According to PET-OMat-S (machine-learned potential), MoNi [P4/nmm] (at the lattice parameters of TaNi) (remark: without LO-TO splitting) has a maximum zone-center phonon frequency (no LO-TO splitting) of 184 1/cm.

According to hybrid DFT (HSE06), Zr$_2$FeIn$_3$ [P6$_3$/mmc] (remark: not the ground state; doubtful) has a highest spin magnetic moment among all atomic sites of 3.341 Bohr magnetons.